Li2Rh2Be15 in R-3m by DFT-PBE => conventional cell volume (hexagonal axes) 559.2 Å³, number of formula units Z 3, volume per atom 9.810 Å³
monoclinic Bi2TaSbO8 in P2/c, monoclinic by DFT (r2SCAN) => unit cell volume (Z = 2) 379.6 Å³
tetragonal IrNiCuAl3 in P4mm, tetragonal by SevenNet-0 (machine-learned potential) (remark: doubtful: it relaxed to a cell whose proportions differ from the given one's by over 8%) => unit cell volume (Z = 1) 79.20 Å³
monoclinic YScTa2O8 in P2, monoclinic by DFT-PBEsol => unit cell volume (12 atoms) 144.5 Å³, volume per atom 12.04 Å³
monoclinic WSMoO9 in P2/m, monoclinic by PET-OMat-S (machine-learned potential) => unit-cell volume (Z = 1) 162.1 Å³
monoclinic Nb2Pt3S2Se8 in C2/m, monoclinic by r²SCAN+D3(BJ) => unit-cell volume (Z = 2) 633.4 Å³
trigonal AgBiI in P-3m1, trigonal by optB86b-vdW => cell volume 444.0 Å³, number of atoms in the cell 12
NaBaP3O9·3H2O in P-1 by r²SCAN0 => volume of the conventional unit cell 539.1 Å³, number of formula units Z 2
PtBi2 in I4/mmm by MACE-MPA-0 (machine-learned potential) => volume of the unit cell 155.0 Å³, number of formula units Z 2, volume per atom 25.83 Å³
Sc2ZrAg2Cd in P4/mmm by DFT (r2SCAN) => unit cell volume (6 atoms) 123.9 Å³
triclinic C20H12N4NiS8 in P-1, triclinic by rVV10 => volume of the unit cell 560.1 Å³, number of atoms in the cell 45
CuSi2 in Cmcm by DFT (r2SCAN) => cell volume 567.0 Å³, number of atoms in the cell 36